DFT results

When K3O4F (I4/mmm) is calculated with HSE06, the unit cell volume is 282.8 Å³ and the number of formula units Z is 2.
When Ca3In2Ge3 (Pnma) is calculated with r²SCAN, the conventional cell volume (32 atoms) is 798.7 Å³.
When Co3Rh4Ga (Im-3m) is calculated with PBE, the volume of the unit cell is 212.2 Å³ and the number of formula units Z is 2.
We ran r²SCAN on Li3TaO4 (Pmn21) and found that its volume of the unit cell is 178.6 Å³ and its number of formula units Z is 2.
We ran PBEsol on ZrZn3 (I4/mmm) and found that its unit-cell volume is 255.0 Å³ and its number of formula units Z is 4.
We ran r2SCAN+U+rVV10 on T′-Pr2CuO4 (I4/mmm) and found that its volume of the unit cell (Z = 2) is 194.7 Å³.
When face-centered cubic rhodium is calculated with PBE, the volume of the conventional unit cell is 56.24 Å³ and the number of atoms in the cell is 4.
We ran PBEsol+D3(BJ) on Ba2LuBiO6 (Fm-3m) and found that its volume of the unit cell is 609.9 Å³, its number of formula units Z is 4 and its volume per atom is 15.25 Å³.
When Zr3Ni2In3 (P-62m) is calculated with r²SCAN, the unit cell volume is 152.6 Å³, the number of atoms in the cell is 8 and the volume per atom is 19.08 Å³.
We ran SevenNet-l3i5 (machine-learned potential) on Mn2ReAl5 (Amm2) and found that its unit cell volume (32 atoms) is 454.3 Å³.
We ran PBE on Mg3Ga2N4 (C2/c) and found that its cell volume V (Z = 4) is 421.7 Å³ and its volume per atom is 11.71 Å³.
When CuAu-ordered Ga2PAs is calculated with SevenNet-0 (machine-learned potential), the unit cell volume is 88.57 Å³, the number of formula units Z is 1 and the volume per atom is 22.14 Å³.